We ran DFT (r2SCAN) on orthorhombic PdSc (Cmcm) and found that its 400–700 nm absorption cross section per volume of a sphere in water in the small-particle limit is 22 μm²/μm³ and its 700–1350 nm absorption cross section per volume of a sphere in water in the small-particle limit is 6.3 μm²/μm³. We ran DFT (r2SCAN) on Sc4Rh3Au (P4/mmm) and found that its partial DOS of Sc 3d states at EF per eV and Sc atom is 0.35, its partial DOS of Rh 4d states at EF per eV and Rh atom is 0.20 and its partial DOS of Au 5d states at EF per eV and Au atom is 0.095.